We ran DFT-PBEsol on Ac4SeS3Br4 in I-42m, tetragonal and found that its cell volume V (24 atoms) is 750.8 Å³ and its volume per atom is 31.28 Å³. We ran DFT-PBEsol on ZrHfCa2SbP3 in Pm, monoclinic and found that its cell volume V is 175.2 Å³, its number of formula units Z is 1 and its volume per atom is 21.90 Å³. We ran PET-OMat-S (machine-learned potential) on Ir4NbMg3 in Cmmm, orthorhombic and found that its cell volume V (Z = 2) is 247.2 Å³ and its volume per atom is 15.45 Å³. When InHfAu2 in Fm-3m, cubic is calculated with DFT-r2SCAN, the cell volume V (Z = 4) is 305.6 Å³ and the volume per atom is 19.10 Å³. When RhK3ClF5 in Cm, monoclinic is calculated with r2SCAN+SOC, the cell volume V (20 atoms) is 422.1 Å³. When CuCo7 in Fm-3m, cubic is calculated with DFT (LDA), the cell volume V (Z = 4) is 326.9 Å³. We ran DFT-PBEsol on germanium antimonide in Pm-3m, cubic and found that its cell volume V (2 atoms) is 44.06 Å³. When TaGeSi in P3212, trigonal is calculated with PET-OMat-S (machine-learned potential), the cell volume V is 140.0 Å³ and the number of atoms in the cell is 9. When Sn2ZrS6 in P-31c, trigonal is calculated with r2SCAN+D3(BJ), the cell volume V (Z = 2) is 417.5 Å³. When ordered Hg0.6Zn0.4Te in R3m, rhombohedral is calculated with DFT-PBEsol, the cell volume V (hexagonal axes, 30 atoms) is 953.6 Å³ and the volume per atom is 31.79 Å³. We ran PET-OMat-S (machine-learned potential) on 2H-CuAlO2 in P63/mmc and found that its cell volume V (8 atoms) is 81.59 Å³. We ran DFT-PBEsol on NbSiC2 in P3m1, trigonal and found that its cell volume V (4 atoms) is 48.63 Å³ and its volume per atom is 12.16 Å³.